[r2SCAN+U] Na3Ce2(CO3)4F (space group P63/mmc): 2p orbital population per O atom (occupied states) = 4.7, VBM-referenced center of mass of the occupied O 2p partial DOS = -5.12 eV, 2p orbital population per F atom (occupied states) = 5.6, VBM-referenced center of mass of the occupied F 2p partial DOS = -5.19 eV
[r2SCAN+U] monoclinic Ca3Co2Si4O14 (space group C2/c, no. 15): 3d orbital population per Co atom (occupied states) = 6.9, VBM-referenced center of mass of the occupied Co 3d partial DOS = -3.94 eV, 3p orbital population per Si atom (occupied states) = 0.9, VBM-referenced center of mass of the occupied Si 3p partial DOS = -5.36 eV, 2p orbital population per O atom (occupied states) = 5.2, VBM-referenced center of mass of the occupied O 2p partial DOS = -3.49 eV
[DFT (r2SCAN)] tetragonal Sc5PdIn4 (space group P4/mmm, no. 123): 5p orbital population per In atom (occupied states) = 2.5, occupied In 5p band center relative to the Fermi level = -2.54 eV
[DFT (r2SCAN)] triclinic strontium diselenite (space group P-1, no. 2): 4p orbital population per Se atom (occupied states) = 2.1, VBM-referenced center of mass of the occupied Se 4p partial DOS = -4.66 eV, 2p orbital population per O atom (occupied states) = 4.9, VBM-referenced center of mass of the occupied O 2p partial DOS = -2.49 eV
[DFT (r2SCAN)] monoclinic Zr2S3 (space group C2/m, no. 12): 4d orbital population per Zr atom (occupied states) = 2.9, 3p orbital population per S atom (occupied states) = 4.6, occupied S 3p band center relative to the Fermi level = -4.48 eV
[r2SCAN+U] RbNp(PO4)2 (space group C2/m): 3p orbital population per P atom (occupied states) = 1.0, VBM-referenced center of mass of the occupied P 3p partial DOS = -4.72 eV, 2p orbital population per O atom (occupied states) = 4.9, VBM-referenced center of mass of the occupied O 2p partial DOS = -2.63 eV
[DFT (r2SCAN)] trigonal K3Tl(SO4)2 (space group P-3m1, no. 164): 3p orbital population per K atom (occupied states) = 6.0, VBM-referenced center of mass of the occupied K 3p partial DOS = -11.71 eV, 6s orbital population per Tl atom (occupied states) = 1.9, VBM-referenced center of mass of the occupied Tl 6s partial DOS = -2.53 eV, 6p orbital population per Tl atom (occupied states) = 0.5, VBM-referenced center of mass of the occupied Tl 6p partial DOS = -4.57 eV
[DFT (r2SCAN)] orthorhombic Gd2SnS5 (space group Pbam, no. 55): 3p orbital population per S atom (occupied states) = 4.6, VBM-referenced center of mass of the occupied S 3p partial DOS = -2.60 eV
[r2SCAN+rVV10] tetragonal Cs4HTeBr (space group I4mm, no. 107): 5p orbital population per Te atom (occupied states) = 5.4, VBM-referenced center of mass of the occupied Te 5p partial DOS = -0.28 eV, 4p orbital population per Br atom (occupied states) = 5.8, VBM-referenced center of mass of the occupied Br 4p partial DOS = -2.94 eV
[DFT (r2SCAN)] monoclinic Ca4Ga2Sn5 (space group P2/m, no. 10): 5p orbital population per Sn atom (occupied states) = 3.2, occupied Sn 5p band center relative to the Fermi level = -2.41 eV
[DFT (r2SCAN)] CaY2Co (space group C2/m): 4d orbital population per Y atom (occupied states) = 2.2, occupied Y 4d band center relative to the Fermi level = -1.41 eV, 3d orbital population per Co atom (occupied states) = 7.9, occupied Co 3d band center relative to the Fermi level = -1.88 eV
[DFT (r2SCAN)] orthorhombic Rh8GeSb2 (space group Immm, no. 71): 5s orbital population per Sb atom (occupied states) = 1.5, occupied Sb 5s band center relative to the Fermi level = -10.36 eV, 5p orbital population per Sb atom (occupied states) = 3.2, occupied Sb 5p band center relative to the Fermi level = -4.47 eV
[DFT (r2SCAN)] monoclinic Rh3PtB2 (space group Pm, no. 6): 4d orbital population per Rh atom (occupied states) = 8.2, occupied Rh 4d band center relative to the Fermi level = -2.77 eV, 5d orbital population per Pt atom (occupied states) = 8.8, occupied Pt 5d band center relative to the Fermi level = -3.84 eV, 2p orbital population per B atom (occupied states) = 2.4, occupied B 2p band center relative to the Fermi level = -4.70 eV
[DFT (r2SCAN)] TiTaWRh (space group F-43m): 3d orbital population per Ti atom (occupied states) = 2.8, occupied Ti 3d band center relative to the Fermi level = -2.26 eV, 5d orbital population per Ta atom (occupied states) = 3.9, occupied Ta 5d band center relative to the Fermi level = -2.90 eV, 5d orbital population per W atom (occupied states) = 5.3, occupied W 5d band center relative to the Fermi level = -2.13 eV
[r2SCAN+U] Fr4NpO5 (space group I4): 6d orbital population per Np atom (occupied states) = 1.8, VBM-referenced center of mass of the occupied Np 6d partial DOS = -2.63 eV, 5f orbital population per Np atom (occupied states) = 3.6, VBM-referenced center of mass of the occupied Np 5f partial DOS = -1.21 eV, 2p orbital population per O atom (occupied states) = 4.8, VBM-referenced center of mass of the occupied O 2p partial DOS = -1.67 eV
[DFT (r2SCAN)] monoclinic NaEu3Ti4O12 (space group Pm, no. 6): 5d orbital population per Eu atom (occupied states) = 0.9, occupied Eu 5d band center relative to the Fermi level = -5.23 eV, 4f orbital population per Eu atom (occupied states) = 6.6, occupied Eu 4f band center relative to the Fermi level = -0.50 eV, 3d orbital population per Ti atom (occupied states) = 2.0, occupied Ti 3d band center relative to the Fermi level = -5.73 eV